Computed values

Sc3TiAl2O9 in P-3m1, no. 164 / DFT (PBEsol) / energy of formation -3.0 eV/atom
AgZn2AlSe4 in I-42m, electrons / r2SCAN+SOC / highest power factor over relaxation time (300 K) 1.5 ×10¹⁰ W/(m K² s) / highest power factor over relaxation time (600 K) 4.1 ×10¹⁰ W/(m K² s) / highest power factor over relaxation time (900 K) 7.4 ×10¹⁰ W/(m K² s)
Lu3Ge2Si2 in Immm, no. 71 / r2SCAN meta-GGA / energy of formation -0.7 eV/atom
hexagonal CdSe(11-20) deposited on RbSmO2(10-14) / r2SCAN+rVV10 with HSE06 band edges (remark: 4f levels left out) / valence offset (film less substrate) 0.16 eV / conduction offset (film less substrate) -3.27 eV
rutile HfO2, lithium interstitial defect (Li_{i}) / r2SCAN with HSE06 band edges (remark: further charges may be stable) / unpaired electrons (charge +1) 0.00 / unpaired electrons (charge 0) 1
half-Heusler HfIrSb in F-43m, no. 216 / r2SCAN meta-GGA / calculated band gap 1.3 eV
Na4EuSi2Se6 in C2, no. 5 / r2SCAN+rVV10 / electron mass (at 4° from a) 0.44 m_e / electron mass (along b) 0.49 m_e / electron mass (at 4° from the normal to the ab plane) 4.8 m_e
La6CrGe2S14(010) surface in P1, no. 1, S-terminated, with S and La beneath / r2SCAN meta-GGA / mean surface energy 0.61 J/m² / mean tensile surface stress averaged over directions 1.6 N/m
Y3Nb2Al9 in Immm, no. 71 / r2SCAN meta-GGA / unscreened plasma energy of free electrons 2.00 eV / least unscreened plasma energy over polarisations 1.61 eV / lowest plasmon 15.01 eV / sunlight absorbed by an opaque piece 45 % / daylight through a 10 nm film 21 % / width of hyperbolic range 0.00 eV
MgPd5Pt6 in Immm / r2SCAN meta-GGA / unscreened plasma energy of free electrons 4.59 eV / least unscreened plasma energy over polarisations 4.19 eV / plasmonic quality −ε1/ε2 at 633 nm 0.94 / sunlight absorbed by an opaque piece 24 % / daylight through a 10 nm film 20 % / width of hyperbolic range 0.00 eV
Bi2Cr4V3Te6 in P-3m1, no. 164 / r2SCAN+rVV10 / volume 24 Å³/atom
C6H4BrNO2 in P21/c, no. 14 / r2SCAN+rVV10 / mean Bader charge (C) 0.46 e / mean Bader charge (H) 0.25 e / mean Bader charge (O) -1.23 e / mean Bader charge (N) -1.33 e / mean Bader charge (Br) 0.00 e
LiVOF4 in P21/c, no. 14 / HSE06 hybrid DFT / calculated least direct gap 5.33 eV / calculated band gap with spin-orbit coupling 5.31 eV
YIn3AlN5 in Imm2 / SevenNet-l3i5 (machine-learned potential) (remark: without LO-TO splitting) / top optical phonon 616 cm-1
Ag3Te2Se4 in C2/m, no. 12 / r2SCAN+rVV10 / colour CIELAB (L*) 74 / colour CIELAB (a*) 0.00 / colour CIELAB (b*) 1 / colour CIELAB (C*) 1
SnGe2STe2 in Pm, no. 6, neutral tin antisite on the sulfur site (Sn_{S}) (next to 4 Ge and 2 Sn), periodic cell with 24 atoms / r2SCAN meta-GGA / mean outward shift of the defect site's first shell of neighbours -0.005 Å / largest shift of a host atom 0.286 Å
V2CTe2 in P-3m1, no. 164 / r2SCAN+rVV10 / resistivity times mean free path along worst axis 225 ×10⁻¹⁶ Ω m²
Cs3Ta2Ni3S8 in C2, no. 5 / r2SCAN+rVV10 / band centre from the valence band top (filled shells, S 3p) -3.67 eV
Mg3MnO2(BO3)2 in C2/m / r2SCAN+U / rms displacement along one axis at 0 K (Mg) 0.049 Å / rms displacement along one axis at 0 K (Mn) 0.034 Å / rms displacement along one axis at 0 K (B) 0.050 Å / rms displacement along one axis at 0 K (O) 0.052 Å
tetragonal YOF, temp. 300 K / r2SCAN meta-GGA / cubic forces at classical thermal displacements percent of harmonic 14 / four phonon percent of heat carrying phonons scattering 9 / tunnelling percent of conductivity 9
Ta2V in P4/nmm, no. 129 / HSE06 hybrid DFT / lowest optical phonon at the zone centre (negative if imaginary) 44.28 cm⁻¹
Ca3Al2Sb4 in Pnnm / r2SCAN+rVV10 / volume 29 Å³/atom
film of AuIn2 on GaN(0001) / r2SCAN with HSE06 band edges (remark: this method failed its lab check) / electron barrier 0.54 eV / hole barrier 2.61 eV
Cu3In(100) surface in I4/mmm, no. 139, 9.5 Å thick layer / r2SCAN meta-GGA / work function 4.4 eV
SrIrZn2 in R3m, no. 160 / DFT (PBEsol) / lowest optical phonon at the zone centre (negative if imaginary) 66.04 cm⁻¹ / resistivity from phonons at 300 K (in the basal plane) 24.04 μΩ cm / resistivity from phonons at 300 K (along c) 74.32 μΩ cm / electron-phonon coupling constant λ 0.449 / electrons' mean free path at 300 K 6.780 nm
Ba3SnP3 in P21/c, no. 14, temp. 300 K / r2SCAN+rVV10 / lattice thermal conductivity (a) 0.70 W/(m K) / lattice thermal conductivity (b) 0.69 W/(m K) / lattice thermal conductivity (c) 0.90 W/(m K)
Ba8IrCu2 in C2/m / r2SCAN+rVV10 / mean Bader basin volume (Ba) 51.8 Å³ / mean Bader basin volume (Ir) 43.2 Å³ / mean Bader basin volume (Cu) 38.2 Å³
Ba4Pt3Zn in Pmm2, no. 25 / r2SCAN meta-GGA / electrons per atom (filled shells, Ba 5p) 6.0 / band centre from the Fermi level (filled shells, Ba 5p) -13.95 eV / electrons per atom (filled shells, Pt 5d) 9.5 / band centre from the Fermi level (filled shells, Pt 5d) -2.66 eV / electrons per atom (filled shells, Zn 3d) 10 / band centre from the Fermi level (filled shells, Zn 3d) -7.48 eV
FePt2Ni in P4/mmm, +0.5% biaxial strain in the (001) plane / DFT (PBEsol) / lowest optical phonon at the zone centre (negative if imaginary) 105.0 cm⁻¹
La2SF4 in P42/mnm / r2SCAN meta-GGA / electron Frohlich coupling 5.07 / electron polaron binding 252 meV / hole Frohlich coupling 5.70 / mean longitudinal polar phonon 46 meV
SiP2S6 in R3 / r2SCAN and r2SCAN+rVV10 (remark: signs depend on the cell's orientation) / ions' part of the Pockels coefficient (r22) 0.48 pm/V / ions' part of the Pockels coefficient (r33) 0.15 pm/V / ions' part of the Pockels coefficient (r41) 0.34 pm/V / ions' part of the Pockels coefficient (r51) -0.04 pm/V / ions' part of the Pockels coefficient (r13) -0.01 pm/V / ions' part of the Pockels coefficient (r11) 0.04 pm/V
Y2PdGa in P21/m, (100) surface, ending in Pd over Y / r2SCAN meta-GGA / outer atoms move out from slab middle (Pd) -0.36 Å